Calculated properties

Within r2SCAN+rVV10, amorphous Mg-doped In2O3 (8 cation % Mg) (remark: a learned potential made the glass) is found to have a ⟨Z*⟩ of In of 3.24 e, a ⟨Z*⟩ of Mg of 2.09 e and a ⟨Z*⟩ of O of -2.16 e.
Within DFT-LDA, Sc2NiAs (space group Amm2) is found to have an average DOS within approximately ±0.2 eV of the Fermi level of 0.680 states/eV per atom and a mean magnitude of the group velocity on the Fermi surface of 2.565 10⁵ m/s.